First-principles data

chalcopyrite ZnSiAs2 by r2SCAN => thermal pressure coefficient along the a axis at room temperature 1.6 MPa/K, compressive thermal stress along b per unit temperature rise in a fixed cell at room temperature 1.6 MPa/K, thermal pressure slope ∂Pth/∂T along c at room temperature 1.3 MPa/K